Calculated properties

Crystal & Space group & Theory & Remark & Result \\
\hline
La5ScIn2N2 & I4/mmm & PBEsol & - & cell volume V (20 atoms) 489.7 Å³ \\
MgRh2Si & Fm-3m & r2SCAN & - & volume of the conventional unit cell (Z = 4) 210.7 Å³ \\
GeSiO4 & Cmmm & LDA & - & conventional cell volume 101.3 Å³; number of formula units Z 2 \\
CrMn2 & P-3m1 & r2SCAN & - & cell volume V 43.65 Å³; number of atoms in the cell 3; volume per atom 14.55 Å³ \\
LaYSc2O6 & P4/mmm & SevenNet-0 (machine-learned potential) & - & unit cell volume 133.0 Å³; number of formula units Z 1 \\
U2Ta & P6/mmm & PBEsol & - & unit cell volume (Z = 1) 55.82 Å³ \\
MgAs4 & P41212 & r2SCAN+rVV10 & - & cell volume V 462.6 Å³; number of formula units Z 4 \\
BaSr4Au & C2/c & r2SCAN & - & unit cell volume (24 atoms) 1227 Å³; volume per atom 51.11 Å³ \\
NaLa2RuO6 & C2/m & PBEsol & not the ground state & cell volume 260.6 Å³; number of formula units Z 2 \\
CrSn & P212121 & r2SCAN & - & volume of the unit cell 158.5 Å³; number of formula units Z 4 \\
ordered Sb2STe1.5Se0.5 & Pm & PET-MAD-S 1.6+D3(BJ) (machine-learned potential) & - & unit cell volume (10 atoms) 292.4 Å³ \\
Mg2CaSn2S5 & I4/mmm & PBE & - & volume of the unit cell 442.8 Å³; number of atoms in the cell 20 \\